## TiNi6Zn [P4/mmm]
DFT-r2SCAN results
net magnetic moment: 1.33 μB per formula unit

## Li₂EuGeS₄ [I4̄2m]
r2SCAN+rVV10 results
remark: in its own antiferromagnetic order
net magnetic moment: 0.00 μB per formula unit

## BaAu₂ [P6/mmm]
r2SCAN+rVV10 results
net magnetic moment: 0.00 μB per formula unit

## Pr2Ta2O7Cl2 [C2/m]
DFT-r2SCAN results
remark: 4f moments left out
net magnetic moment: 0.00 μB per formula unit

## ScNiGa₄ [Cmcm]
DFT-r2SCAN results
net magnetic moment: 0.00 μB per formula unit

## V₃AlC₂ [P6₃/mmc]
DFT-r2SCAN results
net magnetic moment: 0.00 μB per formula unit

## LiMn₂F₆ [C2/c]
DFT-r2SCAN results
net magnetic moment: 0.00 μB per formula unit

## Zr₄Mn₃Fe₃Ni₂ [P6₃/mmc]
DFT-r2SCAN results
remark: the magnetic order is undecided
net magnetic moment: 8.53 μB per formula unit